Simulation summary

Formula & Symmetry & Functional & Result \\
\hline
YTiTa$_2$O$_8$ & I$\bar{4}$ & HSE06 & cell volume 271.6 Å³; number of formula units Z 2 \\
Ni$_5$ZrO$_4$(BO$_3$)$_2$ & Pmc2$_1$ & r2SCAN+U & cell volume (Z = 2) 356.8 Å³ \\
MgCd4O5 & R-3m & PBE & cell volume (hexagonal axes) 386.0 Å³; number of formula units Z 3 \\
MgC$_2$O$_4$ & P2$_1$/c & r2SCAN+rVV10 & cell volume (Z = 2) 137.9 Å³ \\
CoPt$_2$Si$_6$ & I4/mmm & PBEsol & cell volume (Z = 2) 265.6 Å³; volume per atom 14.75 Å³ \\
Cs2Tl2V2O7 & P-3m1 & r2SCAN & cell volume (Z = 1) 265.3 Å³ \\
RuAs$_4$ & P2$_1$/c & PBE & cell volume (Z = 2) 193.1 Å³ \\
EuZn$_2$P$_2$ & P$\bar{3}$m1 & HSEsol & cell volume 97.90 Å³; number of atoms in the cell 5 \\
carrollite (CuCo$_2$S$_4$) & - & PBE & cell volume (56 atoms) 851.6 Å³ \\
La$_3$TlC & Pm$\bar{3}$m & PET-MAD-S 1.6 (machine-learned potential) & cell volume (5 atoms) 140.9 Å³ \\
alpha-Ta2C & P-3m1 & r2SCAN+SOC & cell volume 41.36 Å³; number of formula units Z 1; volume per atom 13.79 Å³ \\
NaNi$_3$F$_7$ & Imma & PBE+U & cell volume (44 atoms) 527.6 Å³ \\